Calculated properties

crystal & space group & system & theory & remark & result \\
\hline
LuInSe₂ & Amm2, no. 38 & - & PBEsol & - & mass per unit volume 8.208 g/cm^3; average nearest-neighbor distance 2.767 Å; a 4.193 Å; b-axis length 3.941 Å; c 10.96 Å; avg. NN distance at the Lu site (9 neighbors) 3.013 Å \\
non-crystalline germanium-silicon-tellurium-selenium (28 at.% Ge, 20 at.% Si, 30 at.% Te and 22 at.% Se) & - & - & r²SCAN+rVV10 & a learned potential made the glass & dens. 4.57 g/cm^3 \\
Hf₂TcAl & P4/mmm, no. 123 & - & r2SCAN & - & mass per unit volume 11.18 g/cm^3; formation energy ΔEcp relative to the most competing phases -7 meV per atom; atomisation energy per atom 6.23 eV per atom; D(EF) 0.24 per eV per atom \\
Y2Ti2Si3 & C2/c & - & r2SCAN & - & mass per unit volume 4.45 g/cm^3; D(EF) 0.60 per eV per atom \\
WCu₃ & P1, no. 1 & - & r2SCAN & - & mass per unit volume 12.25 g/cm^3; formation energy ΔEcp relative to the most competing phases 57 meV per atom; atomisation energy per atom 4.86 eV per atom; D(EF) 0.34 per eV per atom \\
Cs₂NiC₂ & P3̄m1, no. 164 & - & r²SCAN+rVV10 & - & mass per unit volume 4.34 g/cm^3; formation energy ΔEcp relative to the most competing phases 108 meV per atom; atomisation energy per atom 4.31 eV per atom \\
BaAgScTe₃ & Cmcm, no. 63 & - & r2SCAN & - & mass per unit volume 6.01 g/cm^3; formation energy ΔEcp relative to the most competing phases 24 meV per atom; atomisation energy per atom 3.97 eV per atom \\
Mn₁₀Si₉BN₂₀ & I4̄, no. 82 & - & r2SCAN & - & mass per unit volume 4.41 g/cm^3; formation energy ΔEcp relative to the most competing phases 52 meV per atom; atomisation energy per atom 5.39 eV per atom; D(EF) 0.23 per eV per atom \\
MnAgIn₂Se₃S & Cm, no. 8 & - & PBEsol & - & mass per unit volume 5.255 g/cm^3; average nearest-neighbor distance 2.458 Å; a 8.455 Å; b-axis length 8.543 Å; c 7.146 Å; lattice angle β of the conventional cell 125.9 ° \\
a-Fe₂NiB & - & - & r2SCAN & a learned potential made the glass & dens. 7.56 g/cm^3 \\
LiSc₂Zr₃Ni₄CuPb₂Sn₃ & I4̄m2, no. 119 & - & r²SCAN+rVV10 & - & mass per unit volume 8.08 g/cm^3; atomisation energy per atom 4.90 eV per atom \\
Sc₂TiO₅ & Cmc2₁, no. 36 & - & r²SCAN+U & - & mass per unit volume 3.62 g/cm^3; formation energy ΔEcp relative to the most competing phases -4 meV per atom \\
Ag₅In₄ & I4/mmm, no. 139 & - & PBEsol & - & mass per unit volume 9.495 g/cm^3; average nearest-neighbor distance 2.960 Å; a 9.198 Å; c 4.129 Å; avg. NN distance at the In site (12 neighbors) 3.029 Å \\
VMo₂C₂ & R3̄m, no. 166 & - & r2SCAN & - & mass per unit volume 8.04 g/cm^3; formation energy ΔEcp relative to the most competing phases 78 meV per atom; atomisation energy per atom 6.48 eV per atom; D(EF) 0.51 per eV per atom \\
LTT La₂CoO₄ & - & - & r²SCAN+U & - & mass per unit volume 6.81 g/cm^3; formation energy ΔEcp relative to the most competing phases 12 meV per atom \\
amorphous cobalt-tungsten-boron (70 at.% Co, 14 at.% W and 16 at.% B) & - & - & r2SCAN & a learned potential made the glass & mass density ρm 10.694 g/cm^3; mean coordination 12.145; average bond distance 2.474 Å; energy of formation 0.117 eV per atom \\
amorphous Bi57Si31Zn12 oxide & - & - & r²SCAN+rVV10 & a learned potential made the glass & mass density ρm 6.615 g/cm^3; Young's modulus 57.115 GPa; mean coordination of the cations 4.806; average bond distance 2.102 Å; energy of formation -1.944 eV per atom \\
ordered CuSe₀.₂S₀.₈ & P3̄m1, no. 164 & - & r²SCAN+rVV10 & - & mass per unit volume 5.09 g/cm^3; formation energy ΔEcp relative to the most competing phases 12 meV per atom; atomisation energy per atom 3.83 eV per atom; D(EF) 0.42 per eV per atom \\
WSi₁₂As₆ & R3̄, no. 148 & - & r2SCAN & - & mass per unit volume 3.89 g/cm^3; formation energy ΔEcp relative to the most competing phases 397 meV per atom; atomisation energy per atom 4.00 eV per atom \\
ordered Mg₀.₂Cd₀.₄Zn₀.₄O & P1, no. 1 & P1-ordered & HSE06 & - & mass per unit volume 5.625 g/cm^3; average nearest-neighbor distance 2.019 Å; a 5.796 Å; b-axis length 5.822 Å; c 8.998 Å \\
NaBiSiO₅ & Pna2₁, no. 33 & - & r2SCAN & - & mass per unit volume 4.79 g/cm^3; formation energy ΔEcp relative to the most competing phases 73 meV per atom; atomisation energy per atom 4.67 eV per atom \\
C15 TaV₂ & - & - & r2SCAN & - & mass per unit volume 10.50 g/cm^3; formation energy ΔEcp relative to the most competing phases 15 meV per atom; atomisation energy per atom 5.89 eV per atom; D(EF) 1.72 per eV per atom \\
Sc2Ir2B & P2/m & - & r2SCAN & - & mass per unit volume 11.03 g/cm^3; formation energy ΔEcp relative to the most competing phases 95 meV per atom; atomisation energy per atom 6.63 eV per atom; D(EF) 0.37 per eV per atom \\
MgPdSn & F4̄3m, no. 216 & - & r2SCAN & - & mass per unit volume 6.63 g/cm^3; atomisation energy per atom 3.57 eV per atom; D(EF) 0.417 per eV per atom \\
RbNaMg2As2 & P4mm & - & r2SCAN & - & mass per unit volume 3.146 g/cm^3; average nearest-neighbor distance 2.917 Å; a 4.472 Å; c 8.100 Å; avg. NN distance at the Rb site (13 neighbors) 3.787 Å \\
K₈Sr₄Hg₄BiSb₃As₄ & Pm, no. 6 & - & r²SCAN+rVV10 & - & mass per unit volume 5.26 g/cm^3; formation energy ΔEcp relative to the most competing phases 21 meV per atom; atomisation energy per atom 2.46 eV per atom \\
ordered Mg₀.₈Hg₀.₂S & I4/m, no. 87 & - & r2SCAN & - & mass per unit volume 4.12 g/cm^3; formation energy ΔEcp relative to the most competing phases 70 meV per atom; atomisation energy per atom 3.53 eV per atom \\
Sc₄Bi₃Se & Cmmm, no. 65 & - & r2SCAN & - & mass per unit volume 7.22 g/cm^3; formation energy ΔEcp relative to the most competing phases 46 meV per atom; atomisation energy per atom 4.24 eV per atom; D(EF) 0.34 per eV per atom \\
Li₅TaO₅ & C2/m, no. 12 & - & r2SCAN & - & mass per unit volume 4.61 g/cm^3; formation energy ΔEcp relative to the most competing phases 4 meV per atom; atomisation energy per atom 5.26 eV per atom \\
TiAl₂Si₂ & P3̄m1, no. 164 & - & r2SCAN & - & mass per unit volume 3.109 g/cm^3; average nearest-neighbor distance 2.491 Å; a 4.077 Å; c 5.862 Å; avg. NN distance at the Ti site (6 neighbors) 2.716 Å \\
half-Heusler TiPtGe & - & (110) biaxial strain, ε = +3% & r2SCAN & - & mass per unit volume 9.632 g/cm^3; average nearest-neighbor distance 2.582 Å; minimum first-shell coordination distance d_min of Ge 2.584 Å; first-shell Ge bond distance (max.) 2.629 Å; out-of-plane strain normal to (110) -2.602 % \\
YZr4N4 & C2/m & - & r2SCAN & - & mass per unit volume 6.72 g/cm^3; formation energy ΔEcp relative to the most competing phases 38 meV per atom; atomisation energy per atom 6.85 eV per atom; D(EF) 0.44 per eV per atom \\